First-principles data

Within r2SCAN+rVV10, LiCuNbBr7 (C2) is found to have a heat of formation of -1.01 eV per atom. Nb2Ga7C (R-3m) was studied in PBEsol, where its heat of formation equals -0.21 eV per atom. Within r2SCAN+U, Ni6U2O11 (P4/mmm) is found to have a heat of formation of -2.06 eV per atom. calcium magnesium zinc nitride (CaMgZnN2) (P3m1) was studied in r2SCAN, where its heat of formation equals -0.79 eV per atom. nickel titanium fluoride (NiTiF6) (R-3) was studied in r2SCAN+U, where its heat of formation equals -3.15 eV per atom. Within PBEsol, W3ReGeAs5 (Cm) is found to have a heat of formation of -0.13 eV per atom. zirconium nickel silicide (ZrNi2Si2) (I4/mmm) was studied in r2SCAN (remark: doubtful: it includes the strain energy of another functional's geometry), where its heat of formation equals -0.85 eV per atom. Within r2SCAN+rVV10, Cl2Cs2I2Sr (I4/mmm) is found to have a heat of formation of -2.26 eV per atom.